DFT results

r2SCAN predicts that Ga₂FeMn in P4/mmm has a magnetic moment per atom of 0.18 μB per atom.
r2SCAN gives ZnRh₂Cr in P4/mmm a magnetic moment per atom of 0.00 μB per atom.
HSEsol predicts that uvarovite (Cr₂Ca₃Si₃O₁₂) (remark: in its own antiferromagnetic order) has a magnetic moment per atom of 0.00 μB per atom.
r2SCAN predicts that Rh₄Fe₃Cr₂ in C2/m has a magnetic moment per atom of 0.48 μB per atom.
r2SCAN gives IrRb₄O₄ in C2/m a magnetic moment per atom of 0.00 μB per atom.
r2SCAN gives Au₂Ta₂C in P3̄m1 a magnetic moment per atom of 0.00 μB per atom.
revTPSS predicts that hcp Y in P63/mmc has a magnetic moment per atom of 0.00 μB per atom.
rev-vdW-DF2 predicts that CsXe34I in P-6m2 has a magnetic moment per atom of 0.00 μB per atom.
AM05 gives Rh₂MnS₄ in Fd3̄m a magnetic moment per atom of 0.00 μB per atom.
BEEF-vdW gives GaAlZnCoSc₄ in R3̄m (superlattice period 2 + 2) a magnetic moment per atom of 0.07 μB per atom.
r2SCAN predicts that Mg₂Eu in P6₃/mmc has a magnetic moment per atom of 0.00 μB per atom.
PBEsol predicts that GaCe₃O in Pm3̄m has a magnetic moment per atom of 0.26 μB per atom.